formula & symmetry & theory & result \\
\hline
Rb₂Ca₂Si₃O₉ & Pc & r2SCAN & elastic constant (C44) 33.0 GPa; elastic constant (C55) 30.2 GPa; elastic constant (C66) 29.5 GPa; elastic constant (C15) 0.2 GPa; elastic constant (C25) -8.2 GPa; elastic constant (C35) -6.0 GPa \\
K₃Al₁₂O₄N₁₀ & I4̄2m & r²SCAN+rVV10 & net magnetic moment 0.00 μB/atom \\
olivine-type CaYGaO₄ & - & r2SCAN & density 4.43 g/cm³; energy above competing phases -17 meV/atom; cohesive energy 6.00 eV/atom \\
Na₄ReO₄N & I4 & HSE06 & calculated band gap 4.05 eV \\